Calculated properties

When VN (Fm-3m) is measured, the standard entropy is 8.9 cal/(mol K) (298 K, nonstoichiometric compound).
Q: What does PBEsol, harmonic give for WC-type VN?
A: The ω_upper/ω_lower for the first phonon band gap (PBEsol, 1 if none) is 1, the E_ZPE from PBEsol phonons is 89.9 meV atom⁻¹ and the vibrational entropy at 298 K (PBEsol) is 20.6 J/(mol K).

Task: estimate the PBEsol, harmonic result for YUAs2 [R-3m].
Answer: ω_upper/ω_lower for the first phonon band gap (PBEsol, 1 if none) 1.04, E_ZPE from PBEsol phonons 27.8 meV atom⁻¹, vibrational entropy at 298 K (PBEsol) 142.4 J/(mol K) and harmonic Cv(298 K) from PBEsol 95.2 J/(mol K)

Task: estimate the PBEsol, harmonic result for rhombohedral Li2PbTeO6 [R3] (element: Te).
Answer: ω_upper/ω_lower for the first phonon band gap (PBEsol, 1 if none) 1.09, E_ZPE from PBEsol phonons 66.4 meV atom⁻¹, vibrational entropy at 298 K (PBEsol) 187 J/(mol K), harmonic Cv(298 K) from PBEsol 191 J/(mol K), average Te vibrational frequency (PBEsol) 238 1/cm and Te RMS thermal displacement per Cartesian direction at 298 K from PBEsol 0.057 Å

Task: estimate the PBEsol, harmonic result for tetragonal CaNi2As2 [I4/mmm] (element: Ni).
Answer: ω_upper/ω_lower for the first phonon band gap (PBEsol, 1 if none) 1, E_ZPE from PBEsol phonons 31.2 meV atom⁻¹, vibrational entropy at 298 K (PBEsol) 168.0 J/(mol K), harmonic Cv(298 K) from PBEsol 117.0 J/(mol K), average Ni vibrational frequency (PBEsol) 159 1/cm and Ni RMS thermal displacement per Cartesian direction at 298 K from PBEsol 0.109 Å